First-principles data

According to r2SCAN, EuNi2P4 (space group No. 70) has a volume of the conventional unit cell of 913.9 Å³, a number of formula units Z of 8 and a volume per atom of 16.32 Å³.

At the r2SCAN+U level, CrF6FeLi (space group No. 102) shows a volume of the conventional unit cell (Z = 2) of 199.8 Å³.

According to r2SCAN, CoNiO2 (space group No. 166) has a volume of the conventional unit cell (hexagonal axes, Z = 3) of 113.5 Å³.

At the r2SCAN level, BaLuCu4 (space group P6/mmm) shows a volume of the conventional unit cell of 125.2 Å³ and a number of formula units Z of 1.

At the PBEsol level, KSbSn (space group No. 186) shows a volume of the conventional unit cell of 215.0 Å³ and a number of atoms in the cell of 6.

According to PBE+D3(BJ), MgO (space group Fm-3m) has a volume of the conventional unit cell of 74.61 Å³, a number of atoms in the cell of 8 and a volume per atom of 9.327 Å³.

According to PBEsol, MgNiPd2 (space group No. 123) has a volume of the conventional unit cell of 54.85 Å³, a number of atoms in the cell of 4 and a volume per atom of 13.71 Å³.

At the r2SCAN level, Ba24O72Pt3SiTi20 (space group No. 156) shows a volume of the conventional unit cell of 1590 Å³ and a number of formula units Z of 1.

According to r2SCAN, GeO3Zn (space group No. 1) has a volume of the conventional unit cell (20 atoms) of 190.8 Å³ and a volume per atom of 9.540 Å³.

At the r2SCANh level, Ga2O5Sr2 (space group No. 61) shows a volume of the conventional unit cell of 1025 Å³ and a number of formula units Z of 8.

According to PET-OMAD-S (machine-learned potential), CaIn2Si2 (space group No. 164) has a volume of the conventional unit cell of 118.6 Å³, a number of formula units Z of 1 and a volume per atom of 23.71 Å³.

According to MACE-MPA-0 (machine-learned potential), In4Nb3O16Ta (space group No. 5) has a volume of the conventional unit cell of 606.0 Å³ and a number of formula units Z of 2.

At the PET-OMat-S+D3(BJ) (machine-learned potential) level, HfS4Se4Sn3 (space group No. 6) shows a volume of the conventional unit cell of 288.7 Å³ and a number of formula units Z of 1.

According to r2SCAN+rVV10, Bi2Na3Te6Y (space group No. 12) has a volume of the conventional unit cell (24 atoms) of 767.0 Å³.

At the rev-vdW-DF2 level, BaCd4N4Sr (space group No. 12) shows a volume of the conventional unit cell of 355.3 Å³ and a number of atoms in the cell of 20.

At the LDA level, MoSSe (space group P3m1) shows a volume of the conventional unit cell of 217.7 Å³ and a number of formula units Z of 4.